Within r2SCAN+rVV10 with HSE06 band edges, a Ca vacancy in Ba₂CaTe₃ in P-3m1 is found to have a (+2/-1) defect level above the top of the valence band of 0.46 eV, a (+2/-1) defect level below the bottom of the conduction band of 1.72 eV, a (-1/-2) defect level above the top of the valence band of 0.81 eV and a (-1/-2) defect level below the bottom of the conduction band of 1.37 eV.